Calculated properties

melilite-type ZnBa$_{2}$Ge$_{2}$O$_{7}$ / r2SCAN+rVV10 / self-trapped electron level depth: 2.08 eV / self-trapping energy E$_{ST}$ for electrons: 0.09 eV